At the DFT-r2SCAN level, LaAuAs₂ (Pnma) shows a centroid of the occupied As 4s PDOS (EF = 0) of -10.72 eV, an As 4p orbital occupancy per atom of 3.6 and a centroid of the occupied As 4p PDOS (EF = 0) of -2.83 eV.

According to DFT-r2SCAN, Hf2Ta4Ge3C3 (C2/c) has a centroid of the occupied Ge 4p PDOS (EF = 0) of -3.57 eV, a C 2p orbital occupancy per atom of 3.3 and a centroid of the occupied C 2p PDOS (EF = 0) of -4.84 eV.

At the DFT-r2SCAN level, LaNi₄P₂ (P4₂/mnm) shows a centroid of the occupied P 3p PDOS (EF = 0) of -4.54 eV.

At the r²SCAN+rVV10 level, Ba₂USe₂S₂ (I4/mmm) shows a centroid of the occupied Se 4p PDOS (EF = 0) of -2.65 eV, a S 3p orbital occupancy per atom of 4.7 and a centroid of the occupied S 3p PDOS (EF = 0) of -3.93 eV.

According to r²SCAN+rVV10, La6As5Se (C2/m) has a centroid of the occupied As 4p PDOS (EF = 0) of -2.27 eV, a Se 4p orbital occupancy per atom of 4.5 and a centroid of the occupied Se 4p PDOS (EF = 0) of -3.91 eV.

At the r²SCAN+rVV10 level, Cs₂Ce₂CrSe₆ (C2/m) shows a centroid of the occupied Cr 3d PDOS (EF = 0) of -2.34 eV, a Se 4p orbital occupancy per atom of 4.7 and a centroid of the occupied Se 4p PDOS (EF = 0) of -2.26 eV.

At the r²SCAN+rVV10 level, Sn6AsTe3S2 (C2/m) shows a centroid of the occupied As 4p PDOS (EF = 0) of -3.15 eV, a Te 5s orbital occupancy per atom of 1.8, a centroid of the occupied Te 5s PDOS (EF = 0) of -11.47 eV, a Te 5p orbital occupancy per atom of 4.3, a centroid of the occupied Te 5p PDOS (EF = 0) of -3.01 eV and a S 3p orbital occupancy per atom of 4.6.

According to DFT-r2SCAN, Pt2InS3 (P-3m1) has a centroid of the occupied S 3p PDOS (EF = 0) of -4.94 eV.

According to r²SCAN+rVV10, SnAs (I4mm) has a centroid of the occupied As 4p PDOS (EF = 0) of -3.38 eV.

At the r²SCAN+rVV10 level, Nb₂NiTe₂Se₄ (C2/m) shows a centroid of the occupied Te 5p PDOS (EF = 0) of -3.00 eV, a Se 4p orbital occupancy per atom of 4.3 and a centroid of the occupied Se 4p PDOS (EF = 0) of -3.21 eV.

At the r²SCAN+rVV10 level, La₈SiTe₄S₃ (R3̄m) shows a centroid of the occupied Te 5s PDOS (EF = 0) of -11.87 eV, a Te 5p orbital occupancy per atom of 4.4, a centroid of the occupied Te 5p PDOS (EF = 0) of -3.56 eV, a S 3p orbital occupancy per atom of 4.5 and a centroid of the occupied S 3p PDOS (EF = 0) of -4.63 eV.

According to r²SCAN+rVV10, RbCuScSe₃ (P2₁/m) has a centroid of the occupied Se 4p PDOS (EF = 0) of -2.14 eV.

At the r²SCAN+rVV10 level, La4SiTeS2 (P2/m) shows a centroid of the occupied Te 5s PDOS (EF = 0) of -11.93 eV, a Te 5p orbital occupancy per atom of 4.3, a centroid of the occupied Te 5p PDOS (EF = 0) of -3.64 eV, a S 3p orbital occupancy per atom of 4.6 and a centroid of the occupied S 3p PDOS (EF = 0) of -4.32 eV.

At the r²SCAN+rVV10 level, AgSb₄Te₇ (P3̄m1) shows a centroid of the occupied Te 5s PDOS (EF = 0) of -11.19 eV, a Te 5p orbital occupancy per atom of 4.3 and a centroid of the occupied Te 5p PDOS (EF = 0) of -2.73 eV.

According to r²SCAN+rVV10, LaAuSe (P4/nmm) has a centroid of the occupied Se 4p PDOS (EF = 0) of -3.18 eV.

According to r²SCAN+rVV10, CaYTeSe (R3m) has a centroid of the occupied Se 4p PDOS (EF = 0) of -4.90 eV.

According to r²SCAN+U+rVV10, K₂TlCu₂Cl₆ (C2/m) has a centroid of the occupied Cu 3d PDOS (EF = 0) of -2.85 eV, a Cl 3p orbital occupancy per atom of 5.6 and a centroid of the occupied Cl 3p PDOS (EF = 0) of -2.68 eV.

According to r²SCAN+rVV10, KEu2Cl6 (P-31m) has a centroid of the occupied Cl 3p PDOS (EF = 0) of -3.06 eV.

According to r²SCAN+rVV10, La₄GaAsSe₂ (P2/m) has a centroid of the occupied Ga 4p PDOS (EF = 0) of -0.58 eV, an As 4s orbital occupancy per atom of 1.5, a centroid of the occupied As 4s PDOS (EF = 0) of -10.24 eV, an As 4p orbital occupancy per atom of 3.8, a centroid of the occupied As 4p PDOS (EF = 0) of -2.25 eV and a Se 4p orbital occupancy per atom of 4.5.

At the DFT-r2SCAN level, Ag2BiSnSe4 (R3m) shows a centroid of the occupied Sn 5s PDOS (EF = 0) of -5.99 eV, a Sn 5p orbital occupancy per atom of 1.8, a Se 4p orbital occupancy per atom of 4.6 and a centroid of the occupied Se 4p PDOS (EF = 0) of -2.90 eV.

At the r²SCAN+rVV10 level, In₃TeSe₃ (R3̄) shows a centroid of the occupied Te 5p PDOS (EF = 0) of -3.47 eV, a Se 4p orbital occupancy per atom of 4.5 and a centroid of the occupied Se 4p PDOS (EF = 0) of -3.33 eV.

According to DFT-r2SCAN, Ni3In2Se2 (R-3m) has a centroid of the occupied Se 4p PDOS (EF = 0) of -4.48 eV.

At the DFT-r2SCAN level, Ce₂BeSiC (P2₁/m) shows a centroid of the occupied C 2p PDOS (EF = 0) of -2.06 eV.

At the r²SCAN+rVV10 level, Y₄GeSbTe₂ (P2/m) shows a centroid of the occupied Te 5p PDOS (EF = 0) of -4.07 eV.